| compound | symmetry | case | functional | ω_log (r2SCAN, with any SOC correction) [meV] | electron–phonon coupling constant times mean square phonon energy [meV²] |
|---|---|---|---|---|---|
| K3Sr2P | R-3m | spin-orbit: if heavy | r2SCAN | 6.9 | 21 |